{"compound": "Mg3CdHg4Se8", "space_group": "C2", "method": "GGA-PBEsol", "effective mass of electrons [m_0]": 0.32}
{"compound": "NiMg3", "space_group": "Pm-3m", "method": "r²SCAN", "bulk modulus [GPa]": 63}